DFT results

| crystal | space group | functional | result | measured |
|---|---|---|---|---|
| Hf₂Al₂C₃ | C2/m, No. 12 | DFT-PBEsol | energy of formation -0.41 eV per atom | - |
| delafossite CuFeO₂ | - | r2SCAN+U | density 5.50 g/cm³; energy above competing phases 12 meV/atom | density = 5.41 g/cm³ (delafossite) |